Computed values

Pt (100) on WN (10-12), lattice match 3
functional: r²SCAN+rVV10
interfacial work of separation: 5.90 J/m2
minimum distance across the interface d$_{min}$: 2.65 Å
junction contact potential: 1.41 eV

2H-WTe2 (space group P63/mmc), interstitial H, in the growth that favours it most
functional: r²SCAN+rVV10 with HSE06 band edges
formation energy with the Fermi level at midgap: 1.14 eV

Co (0001)/TiO$_{2}$ (110) (brookite structure) interface
functional: r²SCAN+rVV10 with HSE06 band edges
Φ$_{Bn}$: 0.44 eV

HfZrTi$_{2}$P$_{2}$ (hafnium zirconium titanium phosphide) (space group I4mm)
functional: r2SCAN
V/N: 16.2 Å³/atom

Mg-Pd-Cu compound Mg$_{2}$PdCu$_{2}$ (space group R-3m)
functional: r2SCAN
V/N: 14.7 Å³/atom

BaCu$_{2}$ZrS$_{4}$ (barium copper zirconium sulfide) (space group I222)
functional: r²SCAN shifted to the HSE06 gap
index of refraction along a at a wavelength of 589 nm: 2.69
n (E ∥ b, λ = 589 nm): 2.65
refractive index along the c axis at 589 nm: 2.78

Ge2VI6 (space group C2/m)
functional: r²SCAN+U+rVV10
magnitude of the V spin magnetic moment with spin-orbit coupling: 2.70 μ_B
net spin magnetic moment including spin–orbit interaction: 3.00 μB per formula unit

AgIn$_{2}$SbTe$_{2}$ (space group Cmc2$_{1}$)
functional: r²SCAN with spin–orbit coupling
remark: The undoped crystal's own electrons and holes change the coefficient by 10 μV/K or more up to 10¹⁸ per cm³ at 300 K, up to 10¹⁹ at 600 K and up to 10²⁰ at 900 K, and the second set's often at heavier doping and lower temperature too. Those values, of which some even have their sign reversed, hang on the gap, and on giving electrons and holes the same relaxation time. r2SCAN usually makes a gap too narrow. HSE06 gives these bands a gap of 0.35 eV
σ$_{a}$/τ (undoped, 300 K): 0.017 ×10¹⁸ per Ω m s
σ$_{a}$/τ (undoped, 600 K): 0.26 ×10¹⁸ per Ω m s
σ$_{a}$/τ (undoped, 900 K): 0.73 ×10¹⁸ per Ω m s
σ$_{b}$/τ (undoped, 300 K): 0.034 ×10¹⁸ per Ω m s
σ$_{b}$/τ (undoped, 600 K): 0.49 ×10¹⁸ per Ω m s
σ$_{b}$/τ (undoped, 900 K): 1.4 ×10¹⁸ per Ω m s